* Li2BaSrGa2N4 [P21/c]: r2SCAN+rVV10 total magnetic moment per formula unit 0.00 μB
* TlNi2S3 [Cmcm]: r2SCAN+rVV10 total magnetic moment per formula unit 0.00 μB
* Mn2HfO6 [P-31m]: r2SCAN+U total magnetic moment per formula unit 0.00 μB
* Pb2NbRuO6 [P4/mmm]: r²SCAN (remark: another spin order may be lower) total magnetic moment per formula unit 1.07 μB
* BaMn3Fe4O12 [C2/m]: r²SCAN (remark: another spin order may be lower) total magnetic moment per formula unit 3.54 μB
* E-phase TiNiSi: r²SCAN total magnetic moment per formula unit 0.00 μB
* NbAuB [Cmcm]: r²SCAN total magnetic moment per formula unit 0.00 μB
* Dy3RuAl3Si2 [P-62m]: PBE (remark: 4f moments left out) total magnetic moment per formula unit 0.00 μB